DFT results

At the DFT (r2SCAN) level, BaMgAgGe<sub>2</sub> (space group I-4m2, no. 119) shows a formation energy of -0.48 eV per atom. According to DFT (r2SCAN), La<sub>2</sub>Mg<sub>4</sub>CoRh (space group Amm2, no. 38) has a formation energy of -0.24 eV per atom. According to RPA@PBEsol, VCuAu2 (space group I-4m2) (remark: not the ground state; doubtful: it includes the strain energy of another functional's geometry) has a formation energy of 0.02 eV per atom. At the DFT (r2SCAN) level, Y<sub>2</sub>ScGa<sub>6</sub> (space group P6/mmm, no. 191) shows a formation energy of -0.70 eV per atom. According to DFT (r2SCAN), Y<sub>2</sub>CoVN<sub>4</sub> (space group C2, no. 5) has a formation energy of -1.14 eV per atom. According to DFT (r2SCAN), BaZnOTe (space group P3m1, no. 156) has a formation energy of -1.83 eV per atom. At the r2SCAN+D3(BJ) level, ordered Hf<sub>0.5</sub>Zr<sub>0.5</sub>TiCN (space group C2/m, no. 12) (remark: doubtful: it includes the strain energy of another functional's geometry) shows a formation energy of -1.51 eV per atom. According to hybrid DFT (HSE06), HfV<sub>5</sub> (space group Cmmm, no. 65) has a formation energy of 0.14 eV per atom. According to r2SCAN+rVV10, Si<sub>3</sub>As<sub>2</sub>Se<sub>3</sub> (space group P-4, no. 81) has a formation energy of -0.28 eV per atom. According to DFT (r2SCAN), Er<sub>4</sub>BSe<sub>3</sub> (space group Cmmm, no. 65) has a formation energy of -1.70 eV per atom. According to DFT (r2SCAN), K<sub>2</sub>MgGeS<sub>4</sub> (space group I-42m, no. 121) has a formation energy of -1.25 eV per atom. At the r2SCAN+rVV10 level, La<sub>5</sub>Ge<sub>2</sub>Bi<sub>2</sub> (space group Cmce, no. 64) shows a formation energy of -1.07 eV per atom. According to DFT (r2SCAN), HfZrNi (space group Fddd, no. 70) has a formation energy of -0.31 eV per atom. According to DFT (r2SCAN), Sc<sub>4</sub>Pt<sub>5</sub>Al (space group P4/mmm, no. 123) has a formation energy of -1.24 eV per atom. At the hybrid DFT (HSE06) level, AgGa(SeO4)2 (space group C2/m) shows a formation energy of -0.83 eV per atom. At the hybrid DFT (HSE06) level, Mn<sub>2</sub>CrGeS<sub>6</sub> (space group R3, no. 146) (remark: doubtful: it includes the strain energy of another functional's geometry) shows a formation energy of -0.64 eV per atom. At the r2SCAN+U level, Ba<sub>2</sub>YMoO<sub>6</sub> (space group C2/m, no. 12) shows a formation energy of -3.09 eV per atom. According to DFT (r2SCAN), Sr<sub>2</sub>RuAlO<sub>6</sub> (space group Fm-3m, no. 225) (remark: not the ground state) has a formation energy of -2.61 eV per atom. According to rev-vdW-DF2, SnGeS<sub>3</sub> (space group C2/m, no. 12) has a formation energy of -0.36 eV per atom. At the BLYP level, Rb<sub>2</sub>BaZn<sub>2</sub>S<sub>4</sub> (space group P-1, no. 2) (P-1 order with 50% unlike pairs) (remark: doubtful: it includes the strain energy of another functional's geometry) shows a formation energy of -1.35 eV per atom. According to PET-OMAD-S (machine-learned potential), CaMgInZn<sub>3</sub> (space group I4/mmm, no. 139) has a formation energy of -0.11 eV per atom. According to r2SCAN+rVV10, Li<sub>2</sub>Nb<sub>4</sub>O<sub>11</sub> (space group C2/m, no. 12) has a formation energy of -2.77 eV per atom. At the DFT (r2SCAN) level, Hf2CS MAX phase (space group P63/mmc) shows a formation energy of -1.49 eV per atom. According to DFT (r2SCAN), Y<sub>3</sub>Al<sub>5</sub> (space group Pnma, no. 62) has a formation energy of -0.51 eV per atom. At the r2SCAN-L level, Fr2HfF6 (space group P-3m1) shows a formation energy of -3.58 eV per atom. According to DFT (r2SCAN), Gd<sub>3</sub>GaN (space group Pm-3m, no. 221) has a formation energy of -1.01 eV per atom. According to PET-OMAD-S (machine-learned potential), AgAl<sub>8</sub> (space group I4/mmm, no. 139) has a formation energy of 0.01 eV per atom. According to MACE-MPA-0+D3(BJ) (machine-learned potential), AgAuGa<sub>2</sub>Se<sub>4</sub> (space group P2/m, no. 10) has a formation energy of -0.31 eV per atom. At the OFR2 level, Pt<sub>4</sub>Cu<sub>3</sub>Al (space group I4/mmm, no. 139) shows a formation energy of -0.44 eV per atom. At the r2SCAN+rVV10 level, Co<sub>3</sub>Pd<sub>2</sub>Fe<sub>3</sub> (space group P3m1, no. 156) shows a formation energy of 0.06 eV per atom. At the DFT (r2SCAN) level, HfMnAs (space group Pnma) shows a formation energy of -0.76 eV per atom. According to DFT-LDA, Sc<sub>3</sub>CoIn<sub>3</sub>Ge<sub>2</sub> (space group P-62m, no. 189) (remark: doubtful: it includes the strain energy of another functional's geometry) has a formation energy of -0.55 eV per atom.